DFT results

zinc-blende GaSb [F-43m], +3% biaxial strain in the (110) plane by r2SCAN meta-GGA -> softest optical mode frequency at q = 0 (negative if unstable) 204.1 1/cm, orientation-averaged phonon thermal conductivity at 300 K 26.91 W/m·K, κ$_{l}$,avg (300 K, no isotope scattering) 27.52 W/m·K [lab value: unstrained GaSb (F-43m): thermal conductivity 32 W/(m K)]
MgAs$_{2}$O$_{6}$ [Pbcn, no. 60] by r2SCAN meta-GGA -> self-trapped hole (STH) level above E$_{v}$ 2.48 eV, hole self-trapping energy 0.91 eV, depth of the small hole polaron state localised on oxygen 2.48 eV
Y$_{2}$Fe$_{12}$Co$_{5}$ [R$\bar{3}$m, no. 166] by r2SCAN meta-GGA -> μ_0M_s 1.80 T, spin polarization ratio at the Fermi level -57 %
RbAg3Te2 [P-3m1], neutral H interstitial, 36-atom cell by DFT-LDA -> net magnetic moment of the simulation cell (spin only) 1 Bohr magnetons, maximum local spin moment 0.178 Bohr magnetons